Compound, Space group, System, Functional, Remark, Mean electron mass [m_e]
C₁₄H₁₆O₄Se, "C2/c, no. 15", -, r²SCAN+rVV10, -, 5.40
C₂MgN₂S₂, "P2₁/c, no. 14", -, OFR2, -, 1.23
Al5P4Sb, Cm, -, HSE12s, doubtful, 0.32
Cl₅I₂K₃Mn₂, "I4/mmm, no. 139", -, r²SCAN+U+rVV10, -, 2.00
C₁₄H₄Br₁₀, "P1̄, no. 2", -, r²SCAN+rVV10, -, 0.70
CsCdAuS2, Cmme, -, r²SCAN+rVV10, -, 0.41
2H delafossite CuO₂Y, -, -4.5% equibiaxial strain in (0001), MN15-L, -, 0.66
ordered Cd₀.₅Zn₀.₅Se₀.₂₅Te₀.₇₅, "P4̄m2, no. 115", -, LDA, -, 0.06
C₄H₁₆N₁₀O₆Se, "P1̄, no. 2", -, r²SCAN+rVV10, -, 1.50
AgCaScSe₃, "P2₁/m, no. 11", -, r2SCAN, -, 0.55
Br₈Ga₂Pb, "C2/m, no. 12", -, r²SCAN+rVV10, -, 0.81
K5AgO2Po, P4/mmm, -, HSE06, -, 0.48
GaSiIO6, P312, -, HLE17, -, 0.55
AsCl₁₁, "P1̄, no. 2", -, r²SCAN+rVV10, -, 1.90
C₂H₄N₄O₂S₂, "P2₁/c, no. 14", -, r²SCAN+rVV10, -, 8.40
ordered Ba₀.₅Sr₀.₅PbO₃, "Imm2, no. 44", -, r2SCAN, -, 0.43